First-principles data

Ag2AuVS4 (I-42m) / DFT (r2SCAN) / cell volume (Z = 2) 350.2 Å³
tetragonal Hf₂PdAu₃ (P4mm, No. 99) / MACE-MPA-0 (machine-learned potential) / cell volume (Z = 1) 109.5 Å³
tetragonal LuCuOTe (P4/nmm, No. 129) / DFT (PBEsol) / cell volume (Z = 2) 139.3 Å³ / volume per atom 17.41 Å³
trigonal scandium sesquiselenide (Sc₂Se₃) (P3̄m1, No. 164) / r2SCAN+rVV10 / cell volume 122.4 Å³ / number of atoms in the cell 5 / volume per atom 24.49 Å³
tetragonal LaZrNi₂ (P4/mmm, No. 123) / DFT (r2SCAN) / cell volume 76.04 Å³ / number of atoms in the cell 4
trigonal NbCrC (P3m1, No. 156) / DFT (LDA) / cell volume 34.33 Å³ / number of atoms in the cell 3 / volume per atom 11.44 Å³
tetragonal La₂MgZn₄Al₃ (P4̄m2, No. 115) / DFT (r2SCAN) / cell volume (Z = 1) 206.4 Å³
tetragonal Zr₃RuLi₂ (P4/mmm, No. 123) / mBEEF / cell volume (6 atoms) 107.2 Å³
hexagonal Sc₃Zr₂In₃ (P6₃/mcm, No. 193) / DFT (r2SCAN) / cell volume (16 atoms) 380.5 Å³
monoclinic ScGaO₂ (P2₁/c, No. 14) / DFT (r2SCAN) / cell volume 1055 Å³ / number of atoms in the cell 80
normal spinel magnesium aluminium oxide / DFT (r2SCAN) / cell volume (56 atoms) 527.1 Å³
tetragonal LaPtNAs (P4/nmm, No. 129) / optB86b-vdW / cell volume (8 atoms) 144.8 Å³